Simulation summary

## SrCrCoPdP₃ [P2/c, No. 13]
r2SCAN results
unit-cell volume: 949.8 Å³
number of formula units Z: 8